| crystal | symmetry | case | theory | plasma energy of the free electrons [eV] |
|---|---|---|---|---|
| Cu$_6$BaP$_2$ | P4/mmm | - | r²SCAN+rVV10, from the optical spectrum | 4.57 |
| Al$_2$GaPd$_2$ | P$\bar{3}$m1 | wavelength: 633, thickness: 10 | PBE, from the optical spectrum | 5.84 |
| Sn$_2$Ag$_2$Ba | I4/mmm | - | r²SCAN, from the optical spectrum | 5.15 |
| Cu$_3$LiS$_8$ | C2/m | - | r²SCAN, from the optical spectrum | 4.07 |
| PaB12 | Fm-3m | wavelength: 633, thickness: 10 | r²SCAN, from the optical spectrum | 4.56 |
| InMg$_2$Li$_2$ | R$\bar{3}$m | - | r²SCAN, from the optical spectrum | 5.24 |
| molybdenum oxide dibromide (MoOBr$_2$) | C2/m | - | r²SCAN, from the optical spectrum | 3.38 |
| PtRuZr$_4$ | I422 | wavelength: 633, thickness: 10 | r²SCAN, from the optical spectrum | 3.44 |
| TaBaS$_3$ | P6$_3$/mmc | - | r²SCAN, from the optical spectrum | 2.60 |
| V$_3$CP | Cmcm | - | r²SCAN, from the optical spectrum | 3.69 |
| SnAu$_2$Li$_2$ | R$\bar{3}$m | wavelength: 633, thickness: 10 | PBEsol, from the optical spectrum | 6.98 |
| Y4Se5 | I4/m | - | r²SCAN, from the optical spectrum | 3.84 |
| PtCaSr | Pnma | - | r²SCAN, from the optical spectrum | 2.50 |
| AlZn$_2$Y$_2$ | Immm | wavelength: 300, thickness: 10 | PBE, from the optical spectrum | 3.93 |
| InTl$_2$Li$_2$ | I4/mmm | - | r²SCAN, from the optical spectrum | 6.47 |
| BaHg2In6 | P4/mmm | - | r²SCAN+rVV10, from the optical spectrum | 5.23 |